Calculated properties

alpha-Ta5Si3 [I4/mcm] by DFT-r2SCAN => elastic compliance sum S11 + S12 at 0 K 2.26 1/TPa, s13(0 K) -0.84 1/TPa, s33(0 K) 3.23 1/TPa
BiSiSe3 [R-3] by r2SCAN+rVV10 => elastic compliance sum S11 + S12 at 0 K 10.1 1/TPa, s13(0 K) -4.22 1/TPa, s33(0 K) 40.5 1/TPa
La3Ta2N6 [I4/mmm, tetragonal] by DFT-r2SCAN => elastic compliance sum S11 + S12 at 0 K 2.75 1/TPa, s13(0 K) -1.04 1/TPa, s33(0 K) 4.59 1/TPa